Calculated properties

Crystal, Symmetry, Functional, Highest lattice vibrational frequency [1/cm], Highest long-wavelength LO phonon frequency ω_LO [1/cm], First moment of the normalized phonon density of states [1/cm], Debye temperature from the mean phonon frequency [K], Widest gap in the phonon density of states [1/cm], ZPE [meV per atom]
CdP2, Pna21, r2SCAN, 466, 465, 234, 450, 78, 43.6